DFT results

HSE06 predicts that MgZrSe<sub>2</sub> [P6<sub>3</sub>/mmc] has a formation energy of -1.41 eV atom⁻¹. r2SCAN+rVV10 predicts that ordered Ba<sub>3</sub>SiI<sub>1.5</sub>Br<sub>0.5</sub> [C2/m] has a formation energy of -1.36 eV atom⁻¹. r²SCAN predicts that Pt4Ge [P-1] has a formation energy of -0.22 eV atom⁻¹. r2SCAN+rVV10 predicts that Au [Cmmm] has a formation energy of 0.08 eV atom⁻¹. r2SCAN+rVV10 predicts that Gd<sub>2</sub>SnO<sub>5</sub> [Cm] has a formation energy of -3.09 eV atom⁻¹. r2SCAN+rVV10 gives CsSmCdSe3 [Cmcm] a formation energy of -1.61 eV atom⁻¹. r2SCAN+rVV10 predicts that TaC<sub>2</sub>H<sub>6</sub>TeCl<sub>5</sub> [Cmc2<sub>1</sub>] has a formation energy of -0.74 eV atom⁻¹. r2SCAN+rVV10 gives Cs<sub>2</sub>RuBr<sub>6</sub> [I4/mmm] a formation energy of -1.22 eV atom⁻¹.